Computed values

In experiments on SnO2 (cassiterite, P42/mnm), the heat capacity is 52.59 J/(mol K) (298 K). DFT-r2SCAN predicts that pyrite-type tin dioxide (SnO2) (space group #205) has a constant-volume heat capacity at 50 K of 6.6 J/(mol K), a constant-volume heat capacity at 100 K of 20.7 J/(mol K), a constant-volume heat capacity at 200 K of 42.6 J/(mol K), a constant-volume heat capacity at 298 K of 55.5 J/(mol K), a constant-volume heat capacity at 600 K of 68.7 J/(mol K) and a constant-volume heat capacity at 1000 K of 72.6 J/(mol K). DFT-r2SCAN predicts that CuAl2-type NiTa₂ has a constant-volume heat capacity at 50 K of 22.8 J/(mol K), a constant-volume heat capacity at 100 K of 48.9 J/(mol K), a constant-volume heat capacity at 200 K of 66.0 J/(mol K), a constant-volume heat capacity at 298 K of 70.5 J/(mol K), a constant-volume heat capacity at 600 K of 73.8 J/(mol K) and a constant-volume heat capacity at 1000 K of 74.4 J/(mol K). DFT-r2SCAN predicts that Mg6CrS8 (space group Fm-3m) has a constant-volume heat capacity at 50 K of 57 J/(mol K), a constant-volume heat capacity at 100 K of 182 J/(mol K), a constant-volume heat capacity at 200 K of 303 J/(mol K), a constant-volume heat capacity at 298 K of 339 J/(mol K), a constant-volume heat capacity at 600 K of 364 J/(mol K) and a constant-volume heat capacity at 1000 K of 370 J/(mol K). DFT-r2SCAN gives CoMn₂S₈Ti₂ (space group #12) a constant-volume heat capacity at 50 K of 57 J/(mol K), a constant-volume heat capacity at 100 K of 160 J/(mol K), a constant-volume heat capacity at 200 K of 261 J/(mol K), a constant-volume heat capacity at 298 K of 292 J/(mol K), a constant-volume heat capacity at 600 K of 316 J/(mol K) and a constant-volume heat capacity at 1000 K of 321 J/(mol K). DFT-r2SCAN gives GeMgO₄Zn (space group #91) a constant-volume heat capacity at 50 K of 10.5 J/(mol K), a constant-volume heat capacity at 100 K of 39.2 J/(mol K), a constant-volume heat capacity at 200 K of 93.8 J/(mol K), a constant-volume heat capacity at 298 K of 126.7 J/(mol K), a constant-volume heat capacity at 600 K of 159.6 J/(mol K) and a constant-volume heat capacity at 1000 K of 168.7 J/(mol K). DFT-r2SCAN predicts that γ-copper pyrovanadate (Cu2V2O7) has a constant-volume heat capacity at 50 K of 35 J/(mol K), a constant-volume heat capacity at 100 K of 90 J/(mol K), a constant-volume heat capacity at 200 K of 164 J/(mol K), a constant-volume heat capacity at 298 K of 202 J/(mol K), a constant-volume heat capacity at 600 K of 250 J/(mol K) and a constant-volume heat capacity at 1000 K of 264 J/(mol K). DFT-r2SCAN predicts that Rb2ZrF6 (space group P-3m1) has a constant-volume heat capacity at 50 K of 80.1 J/(mol K), a constant-volume heat capacity at 100 K of 133.2 J/(mol K), a constant-volume heat capacity at 200 K of 179.1 J/(mol K), a constant-volume heat capacity at 298 K of 198.9 J/(mol K), a constant-volume heat capacity at 600 K of 216.9 J/(mol K) and a constant-volume heat capacity at 1000 K of 221.4 J/(mol K). r2SCAN+U gives Mg₄O₉W₂ (space group #15) a constant-volume heat capacity at 50 K of 27 J/(mol K), a constant-volume heat capacity at 100 K of 93 J/(mol K), a constant-volume heat capacity at 200 K of 213 J/(mol K), a constant-volume heat capacity at 298 K of 278 J/(mol K), a constant-volume heat capacity at 600 K of 344 J/(mol K) and a constant-volume heat capacity at 1000 K of 363 J/(mol K). Experiment gives MgV2O6 (C2/m) a heat capacity of 156.35 J/(mol K) (298 K). DFT-r2SCAN gives magnesium metavanadate (MgV₂O₆) (space group #12) a constant-volume heat capacity at 50 K of 21.6 J/(mol K), a constant-volume heat capacity at 100 K of 65.7 J/(mol K), a constant-volume heat capacity at 200 K of 127.8 J/(mol K), a constant-volume heat capacity at 298 K of 161.1 J/(mol K), a constant-volume heat capacity at 600 K of 201.6 J/(mol K) and a constant-volume heat capacity at 1000 K of 215.1 J/(mol K). In the lab, SnBr2 (Pnma) shows a heat capacity of 79 J/(mol K) (298.15 K). r2SCAN+rVV10 predicts that tin(II) bromide (SnBr₂) (space group #176) has a constant-volume heat capacity at 50 K of 45.3 J/(mol K), a constant-volume heat capacity at 100 K of 64.5 J/(mol K), a constant-volume heat capacity at 200 K of 72.0 J/(mol K), a constant-volume heat capacity at 298 K of 73.5 J/(mol K), a constant-volume heat capacity at 600 K of 74.4 J/(mol K) and a constant-volume heat capacity at 1000 K of 74.7 J/(mol K). DFT-r2SCAN gives InAlF6 (space group R-3) a constant-volume heat capacity at 50 K of 25.6 J/(mol K), a constant-volume heat capacity at 100 K of 69.6 J/(mol K), a constant-volume heat capacity at 200 K of 128.8 J/(mol K), a constant-volume heat capacity at 298 K of 158.4 J/(mol K), a constant-volume heat capacity at 600 K of 187.2 J/(mol K) and a constant-volume heat capacity at 1000 K of 195.2 J/(mol K). DFT-r2SCAN gives MgSnSr (space group #62) a constant-volume heat capacity at 50 K of 30.9 J/(mol K), a constant-volume heat capacity at 100 K of 55.5 J/(mol K), a constant-volume heat capacity at 200 K of 68.7 J/(mol K), a constant-volume heat capacity at 298 K of 72.0 J/(mol K), a constant-volume heat capacity at 600 K of 74.1 J/(mol K) and a constant-volume heat capacity at 1000 K of 74.7 J/(mol K). r2SCAN+U gives Fe₃MnO₅ (space group #63) a constant-volume heat capacity at 50 K of 21.6 J/(mol K), a constant-volume heat capacity at 100 K of 71.1 J/(mol K), a constant-volume heat capacity at 200 K of 145.8 J/(mol K), a constant-volume heat capacity at 298 K of 180.9 J/(mol K), a constant-volume heat capacity at 600 K of 211.5 J/(mol K) and a constant-volume heat capacity at 1000 K of 219.6 J/(mol K). r2SCAN+U gives Li2VO(SO4)2 (space group I4cm) a constant-volume heat capacity at 50 K of 41 J/(mol K), a constant-volume heat capacity at 100 K of 92 J/(mol K), a constant-volume heat capacity at 200 K of 172 J/(mol K), a constant-volume heat capacity at 298 K of 224 J/(mol K), a constant-volume heat capacity at 600 K of 298 J/(mol K) and a constant-volume heat capacity at 1000 K of 328 J/(mol K). DFT-r2SCAN gives Sr2CeO4 (space group Pbam) a constant-volume heat capacity at 50 K of 28.7 J/(mol K), a constant-volume heat capacity at 100 K of 75.6 J/(mol K), a constant-volume heat capacity at 200 K of 129.5 J/(mol K), a constant-volume heat capacity at 298 K of 150.5 J/(mol K), a constant-volume heat capacity at 600 K of 168.0 J/(mol K) and a constant-volume heat capacity at 1000 K of 172.2 J/(mol K). r2SCAN+rVV10 predicts that AsSr₂ (space group #139) has a constant-volume heat capacity at 50 K of 39.6 J/(mol K), a constant-volume heat capacity at 100 K of 62.1 J/(mol K), a constant-volume heat capacity at 200 K of 71.4 J/(mol K), a constant-volume heat capacity at 298 K of 73.2 J/(mol K), a constant-volume heat capacity at 600 K of 74.4 J/(mol K) and a constant-volume heat capacity at 1000 K of 74.7 J/(mol K). DFT-r2SCAN gives Sr2Ir(OH)8 (space group P21/c) a constant-volume heat capacity at 50 K of 48 J/(mol K), a constant-volume heat capacity at 100 K of 116 J/(mol K), a constant-volume heat capacity at 200 K of 213 J/(mol K), a constant-volume heat capacity at 298 K of 272 J/(mol K), a constant-volume heat capacity at 600 K of 355 J/(mol K) and a constant-volume heat capacity at 1000 K of 397 J/(mol K). DFT-r2SCAN gives Li₃O₆SbZn₂ (space group #12) a constant-volume heat capacity at 50 K of 28 J/(mol K), a constant-volume heat capacity at 100 K of 90 J/(mol K), a constant-volume heat capacity at 200 K of 188 J/(mol K), a constant-volume heat capacity at 298 K of 236 J/(mol K), a constant-volume heat capacity at 600 K of 281 J/(mol K) and a constant-volume heat capacity at 1000 K of 293 J/(mol K). DFT-r2SCAN gives zinc tetracyanoplatinate (ZnPt(CN)₄) (space group #132) a constant-volume heat capacity at 50 K of 45 J/(mol K), a constant-volume heat capacity at 100 K of 90 J/(mol K), a constant-volume heat capacity at 200 K of 147 J/(mol K), a constant-volume heat capacity at 298 K of 176 J/(mol K), a constant-volume heat capacity at 600 K of 209 J/(mol K) and a constant-volume heat capacity at 1000 K of 226 J/(mol K). DFT-r2SCAN gives NaAlP2S6 (space group Fdd2) a constant-volume heat capacity at 50 K of 46 J/(mol K), a constant-volume heat capacity at 100 K of 110 J/(mol K), a constant-volume heat capacity at 200 K of 180 J/(mol K), a constant-volume heat capacity at 298 K of 210 J/(mol K), a constant-volume heat capacity at 600 K of 238 J/(mol K) and a constant-volume heat capacity at 1000 K of 245 J/(mol K). r2SCAN+U gives Sr2Mn2SnO8 (space group C2/m) a constant-volume heat capacity at 50 K of 31 J/(mol K), a constant-volume heat capacity at 100 K of 92 J/(mol K), a constant-volume heat capacity at 200 K of 192 J/(mol K), a constant-volume heat capacity at 298 K of 247 J/(mol K), a constant-volume heat capacity at 600 K of 300 J/(mol K) and a constant-volume heat capacity at 1000 K of 316 J/(mol K). r2SCAN+U predicts that Ba4MnSn3O12 (space group Im-3m) has a constant-volume heat capacity at 50 K of 72 J/(mol K), a constant-volume heat capacity at 100 K of 198 J/(mol K), a constant-volume heat capacity at 200 K of 346 J/(mol K), a constant-volume heat capacity at 298 K of 412 J/(mol K), a constant-volume heat capacity at 600 K of 472 J/(mol K) and a constant-volume heat capacity at 1000 K of 488 J/(mol K). DFT-r2SCAN gives BaN₈SrV₄ (space group #162) a constant-volume heat capacity at 50 K of 45 J/(mol K), a constant-volume heat capacity at 100 K of 108 J/(mol K), a constant-volume heat capacity at 200 K of 199 J/(mol K), a constant-volume heat capacity at 298 K of 253 J/(mol K), a constant-volume heat capacity at 600 K of 316 J/(mol K) and a constant-volume heat capacity at 1000 K of 336 J/(mol K). DFT-r2SCAN gives ordered TiGe₀.₂₅Si₁.₇₅ (space group #2) a constant-volume heat capacity at 50 K of 5.1 J/(mol K), a constant-volume heat capacity at 100 K of 25.5 J/(mol K), a constant-volume heat capacity at 200 K of 53.7 J/(mol K), a constant-volume heat capacity at 298 K of 63.9 J/(mol K), a constant-volume heat capacity at 600 K of 72.0 J/(mol K) and a constant-volume heat capacity at 1000 K of 73.8 J/(mol K). r2SCAN+rVV10 gives SrTeO₃·H₂O (space group #14) a constant-volume heat capacity at 50 K of 32.8 J/(mol K), a constant-volume heat capacity at 100 K of 69.6 J/(mol K), a constant-volume heat capacity at 200 K of 108.8 J/(mol K), a constant-volume heat capacity at 298 K of 131.2 J/(mol K), a constant-volume heat capacity at 600 K of 162.4 J/(mol K) and a constant-volume heat capacity at 1000 K of 177.6 J/(mol K). DFT-r2SCAN predicts that AsRuTe (space group #14) has a constant-volume heat capacity at 50 K of 15.3 J/(mol K), a constant-volume heat capacity at 100 K of 43.5 J/(mol K), a constant-volume heat capacity at 200 K of 64.2 J/(mol K), a constant-volume heat capacity at 298 K of 69.9 J/(mol K), a constant-volume heat capacity at 600 K of 73.5 J/(mol K) and a constant-volume heat capacity at 1000 K of 74.4 J/(mol K). DFT-r2SCAN gives ruarsite (RuAsS) (space group P21/c) a constant-volume heat capacity at 50 K of 7.2 J/(mol K), a constant-volume heat capacity at 100 K of 29.4 J/(mol K), a constant-volume heat capacity at 200 K of 55.8 J/(mol K), a constant-volume heat capacity at 298 K of 65.1 J/(mol K), a constant-volume heat capacity at 600 K of 72.3 J/(mol K) and a constant-volume heat capacity at 1000 K of 73.8 J/(mol K). DFT-r2SCAN gives half-Heusler MnNiSb (space group F-43m) a constant-volume heat capacity at 50 K of 18.3 J/(mol K), a constant-volume heat capacity at 100 K of 46.5 J/(mol K), a constant-volume heat capacity at 200 K of 65.7 J/(mol K), a constant-volume heat capacity at 298 K of 70.5 J/(mol K), a constant-volume heat capacity at 600 K of 73.8 J/(mol K) and a constant-volume heat capacity at 1000 K of 74.4 J/(mol K). DFT-r2SCAN predicts that ordered Cd₀.₂₅Zn₀.₇₅Se (space group #215) has a constant-volume heat capacity at 50 K of 18.0 J/(mol K), a constant-volume heat capacity at 100 K of 34.4 J/(mol K), a constant-volume heat capacity at 200 K of 45.0 J/(mol K), a constant-volume heat capacity at 298 K of 47.6 J/(mol K), a constant-volume heat capacity at 600 K of 49.2 J/(mol K) and a constant-volume heat capacity at 1000 K of 49.6 J/(mol K). DFT-r2SCAN gives Ag₂Ga₂S₃Te (space group #5) a constant-volume heat capacity at 50 K of 73.6 J/(mol K), a constant-volume heat capacity at 100 K of 124.8 J/(mol K), a constant-volume heat capacity at 200 K of 171.2 J/(mol K), a constant-volume heat capacity at 298 K of 185.6 J/(mol K), a constant-volume heat capacity at 600 K of 196.0 J/(mol K) and a constant-volume heat capacity at 1000 K of 198.4 J/(mol K). DFT-r2SCAN predicts that inverse perovskite lithium barium fluoride (LiBaF3) has a constant-volume heat capacity at 50 K of 21.5 J/(mol K), a constant-volume heat capacity at 100 K of 56.0 J/(mol K), a constant-volume heat capacity at 200 K of 95.0 J/(mol K), a constant-volume heat capacity at 298 K of 109.0 J/(mol K), a constant-volume heat capacity at 600 K of 120.5 J/(mol K) and a constant-volume heat capacity at 1000 K of 123.0 J/(mol K). DFT-r2SCAN predicts that α-LiNOSi has a constant-volume heat capacity at 50 K of 2.4 J/(mol K), a constant-volume heat capacity at 100 K of 14.4 J/(mol K), a constant-volume heat capacity at 200 K of 42.0 J/(mol K), a constant-volume heat capacity at 298 K of 60.8 J/(mol K), a constant-volume heat capacity at 600 K of 85.6 J/(mol K) and a constant-volume heat capacity at 1000 K of 94.0 J/(mol K).